Simulation summary

Formula  Symmetry  System  Theory  Remark  Net moment [μB/atom]  measured
KRuBi2O6  R3  -2.4% biaxial strain in the (0001) plane  DFT (LDA)  -  0.05  -
Ba<sub>2</sub>(BO<sub>3</sub>)Br  No. 164  -  r²SCAN+rVV10  -  0.00  -
TiAsTe  Immm  -  r²SCAN+D4  -  0.00  -
CuPd<sub>3</sub>O<sub>6</sub>  No. 146  -  DFT (r2SCAN)  -  0.10  -
Sr<sub>3</sub>Mn<sub>2</sub>TcO<sub>9</sub>  No. 164  -  r²SCAN+U  -  0.39  -
Fe5Ge  P-3m1  -  optPBE-vdW  -  1.76  -
PdIn<sub>2</sub>SiSe<sub>6</sub>  No. 144  -  DFT (r2SCAN)  -  0.00  -
CuMn<sub>5</sub>Te<sub>8</sub>  No. 216  -  r²SCAN+rVV10  -  1.43  -
RuPoBr<sub>6</sub>  No. 148  -  r²SCAN+rVV10  -  0.00  -
ZnO  No. 216  -  hybrid DFT (HSE06)  -  0.00  ZnO (P63mc): saturation moment per atom 0.0045 μB (298 K, defect-induced, 480 nm sputtered oxygen-tuned film; thicker films diamagnetic, SQUID magnetometry)
NbCo<sub>6</sub>Al<sub>5</sub>  No. 65  -  DFT (r2SCAN)  -  0.00  -
MnFe<sub>4</sub>Pt<sub>3</sub>Pd<sub>4</sub>  No. 47  +1.5% shear strain between [100] and [010]  hybrid DFT (HSE06)  not the ground state  1.71  -
CaIn2S4  Cccm  -  r²SCAN+rVV10  -  0.00  -
BiNb<sub>2</sub>O<sub>6</sub>  No. 12  -  DFT (r2SCAN)  -  0.00  -
Fe2NiZnC  P4/mmm  spins up-up-down  DFT (r2SCAN)  -  0.34  -
In2Te3  P63mc  -  optB86b-vdW  -  0.00  -
NiGaS<sub>2</sub>  No. 24  -  r²SCAN+rVV10  -  0.25  -
Ba<sub>4</sub>Mn<sub>3</sub>Ti(P<sub>2</sub>O<sub>7</sub>)<sub>4</sub>  No. 1  -  r²SCAN+U  the magnetic order is undecided  0.16  -
Sb<sub>6</sub>Te<sub>13</sub>  No. 164  -  r²SCAN+rVV10  -  0.00  -
Ru<sub>4</sub>FeAl<sub>3</sub>  No. 123  -  DFT (r2SCAN)  -  0.00  -
Rb<sub>3</sub>AuPb<sub>4</sub>  No. 59  -  DFT (r2SCAN)  -  0.00  -
Cs<sub>3</sub>(O<sub>2</sub>)<sub>2</sub>  No. 43  -  r²SCAN+rVV10  -  0.14  -
VCo<sub>3</sub>Al<sub>2</sub>  No. 123  -2.4% uniaxial strain along [001]  DFT (r2SCAN)  -  0.37  -
CoMoF5  P-1  -  r²SCAN+U  -  0.00  -
FeBrCl<sub>5</sub>  No. 5  -  r²SCAN+U+rVV10  -  0.00  -
Mn<sub>3</sub>Fe<sub>3</sub>Co<sub>2</sub>Ni<sub>4</sub>  No. 10  on the lattice of Mn3Fe3Pt2Ni4  DFT (r2SCAN)  -  2.18  -
Cr<sub>5</sub>Mn  No. 12  -  DFT (r2SCAN)  -  0.00  -
UWB<sub>4</sub>  No. 65  -  DFT-PBEsol  -  0.09  -
cubic double perovskite Ba<sub>2</sub>YBiO<sub>6</sub>  -  -  DFT (r2SCAN)  -  0.00  -
Sc<sub>3</sub>Mn<sub>2</sub>Zn  No. 123  -  hybrid DFT (HSE06)  -  1.23  -
(110)-oriented Mn<sub>2</sub>CoAl surface  No. 99  6.0 Å film  DFT (r2SCAN)  doubtful: a reported test of magnetic order or of stability may not show what is said of it  2.19  -
MnBe<sub>12</sub>  No. 139  -  DFT (r2SCAN)  -  0.16  -